DFT results

Within DD-RSH-CAM with spin-orbit coupling, AsBa4BiO [I4mm, no. 107] is found to have a calculated band-gap energy of 0.8 eV.